{"formula": "Ba₂S₈Zr₃", "sg": "C2/m, no. 12", "xc": "r2SCAN+rVV10", "per-atom electron population of the occupied Ba(5p) states": 6.0, "occupied Ba 5p band center relative to the valence band maximum [eV]": -11.88, "per-atom electron population of the occupied Zr(4d) states": 2.5, "per-atom electron population of the occupied S(3p) states": 4.9, "occupied S 3p band center relative to the valence band maximum [eV]": -1.83}